Q: What does TASK give for SiCl4 [I-43m] (at 1.5 GPa)?
A: The absorption edge at α = 10 μm⁻¹ is 8.145 eV, the R at 589 nm is 5.039 %, the n at 589 nm is 1.579, the extinction coefficient k at 589 nm is 0.000, the n at 193 nm is 1.753 and the extinction coefficient k at 193 nm is 0.000.

Task: estimate the DFT-HSE06 result for Pb5S2SeTe2 [I4mm] (remark: doubtful).
Answer: absorption edge at α = 10 μm⁻¹ 1.534 eV

Task: estimate the B3PW91 result for AlBiSe [Pnma].
Answer: absorption edge at α = 10 μm⁻¹ 2.463 eV, R at 589 nm 31.22 %, n at 193 nm 1.660 and extinction coefficient k at 193 nm 2.322

Q: What does DFT-HSE06 give for NiWO4 [P2/c] (+2% biaxial strain in the (010) plane, other dimensions held)?
A: The absorption edge at α = 10 μm⁻¹ is 4.536 eV, the R at 589 nm is 16.00 %, the n at 589 nm is 2.333, the extinction coefficient k at 589 nm is 0.000, the n at 193 nm is 2.320 and the extinction coefficient k at 193 nm is 1.469.

Task: estimate the DFT-HSE06 result for HgMg5S4Se2 [P3m1] (-1.5% biaxial strain in the (11-20) plane).
Answer: absorption edge at α = 10 μm⁻¹ 4.334 eV, R at 589 nm 14.58 %, n at 589 nm 2.235, extinction coefficient k at 589 nm 0.002, n at 193 nm 2.840 and extinction coefficient k at 193 nm 0.887

Task: estimate the rev-vdW-DF2 result for ScBiSb2S3Te3 [Pm] (remark: doubtful).
Answer: absorption edge at α = 10 μm⁻¹ 1.324 eV

Task: estimate the DFT-r2SCAN result for Pb2GeO4 [I4/mmm].
Answer: absorption edge at α = 10 μm⁻¹ 3.359 eV, R at 589 nm 21.04 %, n at 589 nm 2.694, extinction coefficient k at 589 nm 0.000, n at 193 nm 2.662 and extinction coefficient k at 193 nm 1.640

Task: estimate the vdW-DF2 result for Mg3ZnSe4 [P-43m].
Answer: absorption edge at α = 10 μm⁻¹ 2.821 eV, R at 589 nm 20.54 %, n at 589 nm 2.610, extinction coefficient k at 589 nm 0.325, n at 193 nm 2.159 and extinction coefficient k at 193 nm 1.560

Q: What does DFT-HSE06 give for Sr2HfTiO6 [P4/mmm] (at 5 GPa)?
A: The absorption edge at α = 10 μm⁻¹ is 4.826 eV, the R at 589 nm is 12.13 %, the n at 589 nm is 2.069, the extinction coefficient k at 589 nm is 0.000, the n at 193 nm is 1.949 and the extinction coefficient k at 193 nm is 0.745.

Q: What does rev-vdW-DF2 give for GaAlSe2 [P-6m2] (-2% biaxial strain in the (0001) plane)?
A: The absorption edge at α = 10 μm⁻¹ is 2.732 eV, the R at 589 nm is 28.42 %, the n at 589 nm is 3.283, the extinction coefficient k at 589 nm is 0.048, the n at 193 nm is 1.936 and the extinction coefficient k at 193 nm is 2.499.

Task: estimate the DFT-PBEsol result for AlGa4P2As3 [Imm2].
Answer: absorption edge at α = 10 μm⁻¹ 2.131 eV, R at 589 nm 38.18 %, n at 589 nm 4.185, n at 193 nm 1.117 and extinction coefficient k at 193 nm 2.641

Q: What does DFT-r2SCAN give for zircon-type ScVO4 [I41/amd]?
A: The absorption edge at α = 10 μm⁻¹ is 3.876 eV, the R at 589 nm is 16.90 %, the n at 589 nm is 2.396, the extinction coefficient k at 589 nm is 0.000, the n at 193 nm is 2.472 and the extinction coefficient k at 193 nm is 1.339.